Q: What does r2SCAN+U give for Ho2CoPa4O14 (space group C2) (remark: 4f moments left out)?
A: The net magnetic moment is 0.00 μB per formula unit.

Q: What does DFT-r2SCAN give for NpNiB4 (space group I4/mmm) (remark: the magnetic order is undecided)?
A: The net magnetic moment is 4.01 μB per formula unit.

Task: estimate the r2SCAN+rVV10 result for Tl2AgCoF6 (space group Fm-3m).
Answer: net magnetic moment 0.00 μB per formula unit

Q: What does r2SCAN+rVV10 give for CsMg4P3 (space group P4/mmm)?
A: The net magnetic moment is 0.00 μB per formula unit.

Task: estimate the r2SCAN+U result for Li2NiSiO4 (space group Pc).
Answer: net magnetic moment 0.00 μB per formula unit

Q: What does DFT-r2SCAN give for V2MoS2Se4 (space group P3m1) (remark: other calculations of this phase find no net moment)?
A: The net magnetic moment is 2.00 μB per formula unit.

Q: What does r2SCAN+U+rVV10 give for FeO (space group Immm) (remark: the magnetic order is undecided)?
A: The net magnetic moment is 0.00 μB per formula unit.

Task: estimate the PBEsol+SOC result for isoferroplatinum (FePt3) (remark: not the ground state).
Answer: net magnetic moment 4.24 μB per formula unit

Q: What does r2SCAN+rVV10 give for Cs3BC7 (space group C2221)?
A: The net magnetic moment is 0.00 μB per formula unit.

Q: What does r2SCAN+U give for BiMnGeO5 (space group C2/c)?
A: The net magnetic moment is 0.00 μB per formula unit.

Q: What does DFT-r2SCAN give for FeSn4 (space group I4/mmm)?
A: The net magnetic moment is 1.8 μB per formula unit.

Task: estimate the DFT-r2SCAN result for CaO2 (space group Pnnm).
Answer: net magnetic moment 0.00 μB per formula unit

Q: What does DFT-PBE give for NaCrF3 (space group P-1)?
A: The net magnetic moment is 4.0 μB per formula unit.

Task: estimate the DFT-r2SCAN result for V2ClF5 (space group Imm2).
Answer: net magnetic moment 0.00 μB per formula unit

Q: What does DFT-PBE give for LaCo2Ir3 (space group P6/mmm)?
A: The net magnetic moment is 0.00 μB per formula unit.

Q: What does DFT-r2SCAN give for Mg2Zn2TeS3 (space group P-4m2)?
A: The net magnetic moment is 0.00 μB per formula unit.

Q: What does DFT-r2SCAN give for PdGaCrO6 (space group P42nm)?
A: The net magnetic moment is 0.00 μB per formula unit.

Q: What does r2SCAN+rVV10 give for Hg2SnSe4 (space group Pmn21)?
A: The net magnetic moment is 0.00 μB per formula unit.

Q: What does DFT-PBE give for NaLiWO4 (space group Imma)?
A: The net magnetic moment is 0.00 μB per formula unit.

Q: What does DFT-r2SCAN give for Mg4AsPN6 (space group Cm)?
A: The net magnetic moment is 0.00 μB per formula unit.

Q: What does OFR2 give for SrLaVO4 (space group Cmcm) (remark: another spin order may be lower)?
A: The net magnetic moment is 2.00 μB per formula unit.

Q: What does r2SCAN+rVV10 give for PdBr2 (space group Pnnm)?
A: The net magnetic moment is 0.00 μB per formula unit.

Q: What does DFT-r2SCAN give for GaAl2P3 (space group Cc)?
A: The net magnetic moment is 0.00 μB per formula unit.

Q: What does DFT-r2SCAN give for V6SbP (space group F4132)?
A: The net magnetic moment is 0.00 μB per formula unit.

Q: What does r2SCAN+U give for LiMn2F6 (space group C2)?
A: The net magnetic moment is 0.00 μB per formula unit.

Q: What does DFT-r2SCAN give for ScGeO (space group P4/nmm)?
A: The net magnetic moment is 0.00 μB per formula unit.

Q: What does r2SCAN+rVV10 give for Rh4AgIn5 (space group P4/m)?
A: The net magnetic moment is 0.00 μB per formula unit.

Task: estimate the r2SCAN+rVV10 result for CrNb3S6 (space group P6322).
Answer: net magnetic moment 3.02 μB per formula unit

Task: estimate the DFT-r2SCAN result for Ti3Pt4Sb4 (space group I-42m).
Answer: net magnetic moment 0.00 μB per formula unit

Task: estimate the HSEsol result for rock salt MnO (space group Fm-3m) (remark: in its own antiferromagnetic order).
Answer: net magnetic moment 0.00 μB per formula unit

Task: estimate the r2SCAN+U result for NiRh2O4 (space group Fd-3m).
Answer: net magnetic moment 0.00 μB per formula unit

Q: What does DFT-HSE06 give for Be3H4F2 (space group C2)?
A: The net magnetic moment is 0.00 μB per formula unit.